Cr2MnSb3 (P-3m1)
functional: SevenNet-l3i5 (machine-learned potential)
volume of the conventional unit cell: 243.3 Å³
number of atoms in the cell: 12

Lu2Ni2I (P63/mmc)
functional: r2SCAN+rVV10
volume of the conventional unit cell (Z = 2): 217.0 Å³

La4Ag6CuNi (Fmm2, no. 42)
functional: r2SCAN
unit cell volume: 1134 Å³
number of formula units Z: 4

YCd3 (Fm-3m, no. 225)
functional: PBEsol
unit cell volume: 349.9 Å³
number of formula units Z: 4

Bi4GeTe7 (P-3m1)
functional: optB86b-vdW
cell volume: 399.7 Å³
number of formula units Z: 1

W2RuPt (P4/mmm)
functional: PET-MAD-S 1.6 (machine-learned potential)
cell volume: 59.82 Å³
number of atoms in the cell: 4

ordered LuAl0.25Ga0.75C (Cm, no. 8)
functional: PET-MAD-S 1.6 (machine-learned potential)
unit cell volume: 358.2 Å³
number of atoms in the cell: 24

Li2CaMgI6 (R3, no. 146)
functional: PBEsol+D3(BJ)
volume of the unit cell (hexagonal axes): 909.9 Å³
number of atoms in the cell: 30

BaCoSiO6 (P312, no. 149)
functional: HSE12s
remark: not the ground state
volume of the conventional unit cell (9 atoms): 114.3 Å³

ordered Mg0.5Cd1.5Pt3Si (R3m, no. 160)
functional: PBEsol
cell volume V (hexagonal axes, 36 atoms): 585.0 Å³
volume per atom: 16.25 Å³

Co3Ni (P63/mmc, no. 194)
functional: r2SCAN
volume of the unit cell: 84.80 Å³
number of atoms in the cell: 8
volume per atom: 10.60 Å³

Ni2CrSe4 (Imma)
functional: r2SCAN
unit-cell volume (Z = 4): 523.9 Å³

VP2 (vanadium diphosphide) (C2/m, no. 12)
functional: r2SCAN
volume of the unit cell (Z = 4): 163.4 Å³

Ra2Cu4AsP3 (Amm2)
functional: r2SCAN
conventional cell volume: 413.4 Å³
number of atoms in the cell: 20

WMo4 (C2/m, no. 12)
functional: EAM (force field)
volume of the conventional unit cell: 157.3 Å³
number of formula units Z: 2
volume per atom: 15.73 Å³

chalcopyrite BeSiAs2
functional: PBEsol
cell volume (Z = 4): 301.2 Å³

ordered Mg0.5Hg0.5S0.25Se0.75 (R3m, no. 160)
functional: PBEsol
cell volume (hexagonal axes, 24 atoms): 639.3 Å³

Cu3ZnCr8Se16 (R3m, no. 160)
functional: r2SCAN
unit-cell volume (hexagonal axes): 1695 Å³
number of formula units Z: 3
volume per atom: 20.18 Å³

BeMg3SeTe3 (Amm2, no. 38)
functional: r2SCAN
unit cell volume: 462.7 Å³
number of formula units Z: 2

ScVO4 (scandium orthovanadate) (P2/c, no. 13)
functional: r2SCAN
conventional cell volume: 123.0 Å³
number of atoms in the cell: 12

Ti2Be3Ge (P63/mmc, no. 194)
functional: r2SCAN
conventional cell volume: 142.7 Å³
number of formula units Z: 2
volume per atom: 11.89 Å³

Ta4Nb2RhSe2 (I4/mmm, no. 139)
functional: rev-vdW-DF2
volume of the unit cell: 328.3 Å³
number of formula units Z: 2

KHf4Ta2N9 (P-1, no. 2)
functional: r2SCAN
unit cell volume: 250.1 Å³
number of atoms in the cell: 16
volume per atom: 15.63 Å³

BeCd2O3 (Imm2, no. 44)
functional: MACE-MPA-0+D3(BJ) (machine-learned potential)
volume of the conventional unit cell: 149.9 Å³
number of formula units Z: 2